{"formula": "Sr3Al2As4", "sg": "No. 15", "case": "As-on-Al antisite (As_Al)", "xc": "r2SCAN+rVV10 with HSE06 band edges", "zero-phonon line (ZPL) for hole capture at q = -1 [eV]": 1.29, "reorganisation energy λ for hole capture by a centre of charge -1 [eV]": 0.50, "average phonon energy ⟨ħω⟩ for hole trapping at a defect of charge -1 [meV]": 19, "lower-bound estimate of the Huang–Rhys parameter S for hole trapping in charge state -1": 27.0, "classical activation energy for non-radiative capture of a hole by the defect with charge -1 [eV]": 0.31, "emission peak energy for radiative hole capture in charge state -1 [eV]": 0.79}
{"formula": "TbTaO4", "sg": "No. 15", "case": "Co substitutional on Ta (Co_Ta)", "xc": "r2SCAN with HSE06 band edges", "zero-phonon line (ZPL) for electron capture at q = -1 [eV]": 3.26, "relaxation energy for electron capture in charge state -1 [eV]": 0.89, "mean energy of the phonons coupled to electron capture by a center of charge -1 [meV]": 67, "lower bound to the Huang-Rhys S factor for electron capture at a centre in charge state -1": 13.2, "classical NMP barrier (e⁻ capture, initial charge state -1) [eV]": 1.58, "luminescence peak if a centre of charge -1 captures an electron radiatively [eV]": 2.37}